formula & space group & functional & shear modulus (VRH average) [GPa] & Young's modulus (Voigt–Reuss–Hill average) [GPa] & Poisson's ratio (Hill) & isotropic aggregate V$_P$ [km/s] & transverse elastic wave velocity in the polycrystal [km/s] & Θ$_D$ (elastic) [K] \\
\hline
CoV$_3$P$_4$ & No. 6 & PET-OMat-S (machine-learned potential) & 102.9 & 253.9 & 0.234 & 7.436 & 4.383 & 614.8 \\